First-principles data

Crystal	Symmetry	System	Method	Remark	Result	lab value
GeSi	P-3m1, no. 164	300 K	r2SCAN meta-GGA	-	50% thermal conductivity accumulation frequency 64 cm-1; 90% thermal conductivity accumulation frequency 177 cm-1	-
Sr4Mn3O10	I4/mmm, no. 139	-	HSE06 hybrid DFT	-	largest absolute integrated magnetization in any Mn atomic sphere 2.57 Bohr magnetons	-
C14H8N6S2	P-1, no. 2	-	r2SCAN+rVV10	-	n(S 3p) per atom summed over filled states 3.2; normalized first moment of the occupied S 3p projected density of states about the VBM -3.91 eV	-
B2 NiAl	Pm-3m	(111) surface, ending in half a plane of Ni over Al	r2SCAN meta-GGA	-	surface formation energy 2.12 J/m2	-
CdI2-type vanadium diiodide	-	-	HSE06 hybrid DFT	-	optical permittivity ε_opt 4.51; n 2.12; birefringence Δn 0.216; normal-incidence reflectivity from ε_∞ 0.129; α_e 12.6 Å³ per formula unit	-
Ag2SnTeO6	C2/m, no. 12	-	r2SCAN meta-GGA	-	ΔE_hull 71 meV per atom; atomisation energy per atom 3.80 eV per atom; density 7.72 g/cm3; formation energy per atom including spin-orbit coupling -0.954 eV per atom	-
Th2N2Te(105) slab	I4/mmm, no. 139	-	r2SCAN+rVV10	-	surface formation energy 1.11 J/m2	-
CsRb3Au6S5	P31m, no. 157	-	r2SCAN+rVV10	-	in-plane (ab) hole effective mass 4.5 m₀; m*_h,∥c 8.9 m₀	-
MgIn3Sn3	R-3	-	r2SCAN meta-GGA	-	n(In 5s) per atom summed over filled states 1.4; normalized first moment of the occupied In 5s projected density of states about E_F -4.64 eV; n(In 5p) per atom summed over filled states 1.9; normalized first moment of the occupied In 5p projected density of states about E_F -3.80 eV; n(Sn 5s) per atom summed over filled states 1.7; normalized first moment of the occupied Sn 5s projected density of states about E_F -6.55 eV	-
CuMn2Cl6	C2/m, no. 12	-	r2SCAN+U+rVV10	-	θ_CW -123 K	-
La0.75Sr0.25Pd2Ge2	I4/mmm	random alloy	r2SCAN meta-GGA	-	volume per atom 19.6 Å^3/atom	-
MgCd	P-6m2, no. 187	spin polarisation off	r2SCAN meta-GGA	-	density 5.31 g/cm3; atomisation energy per atom 1.45 eV per atom; DOS at the Fermi level 0.297 per eV per atom	-
Ru2AlB2	I4/mmm	-	r2SCAN meta-GGA	-	Ru 4d projected DOS at the Fermi level (states/eV per Ru atom) 0.53; Al 3p projected DOS at the Fermi level (states/eV per Al atom) 0.11; B 2p projected DOS at the Fermi level (states/eV per B atom) 0.058	-
Pm-3m RuAl(110) on Fd-3m Ca2Ta2O7(110)	-	-	r2SCAN+rVV10	this method failed a lab check: work of separation	ideal work of separation 0.917 J/m2	-
I4/mmm CaO2(001) on R-3c MgCO3(10-14)	-	-	r2SCAN+rVV10	-	ideal work of separation 0.47 J/m2; shortest interatomic distance across the interface 2.09 Å; potential step due to the interface dipole -0.43 eV	-
(SCl3)(AsF6)	P212121, no. 19	-	r2SCAN+rVV10	-	m_e* along b 16 m₀; electron effective mass along [001] 24 m₀; electron mass parallel to the a-axis 37 m₀	-
Sr2PdO3	Immm, no. 71	CB electrons	HSE06 + spin-orbit coupling	-	peak τ-scaled power factor σS²/τ at 300 K 27 ×10¹⁰ W/(m K² s); peak τ-scaled power factor σS²/τ at 600 K 54 ×10¹⁰ W/(m K² s); peak τ-scaled power factor σS²/τ at 900 K 78 ×10¹⁰ W/(m K² s)	-
B2 WMo	Pm-3m, no. 221	-	PBEsol + spin-orbit coupling	-	electrical resistivity at 300 K 6.5 micro-ohm cm	-
Cu3V2O8	P21/c	neutral Cu vacancy, site 2a at 0 0 0, Cu-rich	r2SCAN meta-GGA	-	formation enthalpy 3.22 eV	-
Nb4MoGe5Sb5	P4/nmm	-	r2SCAN meta-GGA	the magnetic order is undecided	maximum local moment m_max 0.66 Bohr magnetons; magnetisation μ_0M 0.00 T; magnitude of the spin polarization at the Fermi level 0.00 %; energetic preference for ferromagnetism over the lowest-lying alternative ordering -3 meV per magnetic atom	-
Rh5Cu(110) slab	P4/mmm, no. 123	thickness t = 7.6 Å	r2SCAN meta-GGA	-	mean nearest-neighbour distance 2.594 Å; separation of the film's two opposite outermost atomic planes 5.610 Å; shortest interatomic distance d_min 2.576 Å	-
TlInPaCl6	P-31c, no. 163	-	r2SCAN+rVV10	-	electric field gradient V_zz at Tl 6.12 ×10²¹ V/m²; η_Q(Tl) 0.00; electric field gradient V_zz at In 2.04 ×10²¹ V/m²; η_Q(In) 0.00; In quadrupolar coupling constant C_Q (absolute value) 38.0 MHz; highest-frequency In NQR line 6.34 MHz	-
Pt2Ge	P63/mmc, no. 194	-	WC	-	computed bandgap 0.00 eV	-
NaLiMnCl4	Imma, no. 74	-	r2SCAN+U	-	average Bader charge of Na 0.87 e; average Bader charge of Li 0.91 e; average Bader charge of Mn 1.46 e; average Bader charge of Cl -0.81 e	-
Zr2N2Se	P63/mmc, no. 194	point defect Se(i)	HSE06 hybrid DFT	further charges may be stable	(2+/0) transition level above the valence band 0.51 eV; (2+/0) transition level below the conduction band 0.64 eV	-
CaLa2CoSn	P4/mmm, no. 123	-	r2SCAN meta-GGA	-	shear modulus 29.0 GPa; modulus of elasticity 72.4 GPa; Poisson's ratio ν 0.25; density 5.73 g/cm3; bulk modulus 48.1 GPa; universal anisotropy index A^U 0.05	-
YZr2Cu	P4mm	-	r2SCAN meta-GGA	-	plasma frequency ω_p 3.12 eV; root-mean-square Fermi velocity 2.95 ×10⁵ m/s; resistivity–mean free path product (ρλ) 16.1 ×10⁻¹⁶ Ω m²; smallest intraband plasma frequency 1.99 eV; maximum plasma frequency 3.54 eV; figure of merit ρλ along the optimal transport axis 12.4 ×10⁻¹⁶ Ω m²	-
TaRh	Pm-3m, no. 221	in the ScRh lattice	HISS	-	computed bandgap 0.00 eV	unstrained TaRh (phase not stated): band gap = 0 eV (a metal, no gap)
W2Mo	P4/mmm, no. 123	-	MACE-MPA-0 (machine-learned potential)	-	volume per atom 15.9 Å^3/atom	-
copper (Cu)	-	point defect Bi(Cu), 1 in every 27 substituted	r2SCAN+SOC	doubtful: it includes the strain energy of another functional's geometry	ΔE_sub 2.11 eV	-
BiSbTe2S	R3m, no. 160	hole-type charge carriers	HSE06 + spin-orbit coupling	-	900 K Seebeck coefficient when doped to 1e+19 carriers per cubic centimeter 133 uV/K; 900 K Seebeck coefficient when doped to 1e+20 carriers per cubic centimeter 238 uV/K; 900 K Seebeck coefficient when doped to 1e+21 carriers per cubic centimeter 116 uV/K	-
Ca2ZrIr4Ga3	P-4m2, no. 115	-	r2SCAN meta-GGA	-	400–700 nm absorption cross section per volume of a sphere in water in the small-particle limit 15 μm²/μm³; 700–1350 nm absorption cross section per volume of a sphere in water in the small-particle limit 5.8 μm²/μm³	-